Calculations on AgGaGeS4 (I-4) with DFT-r2SCAN yield a formation energy of -0.5 eV atom⁻¹.
Calculations on Rb$_2$SbBrCl$_6$ (P-1, no. 2) with r2SCAN+rVV10 yield a formation energy of -1.4 eV atom⁻¹.
Calculations on NiMn$_2$NbP$_2$ (Pmc2$_1$, no. 26) with DFT-r2SCAN yield a formation energy of -0.7 eV atom⁻¹.
Calculations on PdYAs (P6$_3$mc, no. 186) with r2SCAN+rVV10 yield a formation energy of -1.3 eV atom⁻¹.
With B3LYP, we obtain for Ag3PO4 (P-43n) a formation energy of -1.2 eV atom⁻¹. In experiments on Ag3PO4 (P-43n), the formation enthalpy is -988.31 kJ/mol.
With DFT-r2SCAN, we obtain for Ca$_6$Se$_3$S$_2$ (C2/m, no. 12) a formation energy of -2.1 eV atom⁻¹.
With DFT-r2SCAN, we obtain for Li3Mg6HfTaO12 (F222) a formation energy of -2.9 eV atom⁻¹.
Calculations on CoY$_2$C (Immm, no. 71) with DFT-r2SCAN yield a formation energy of -0.3 eV atom⁻¹.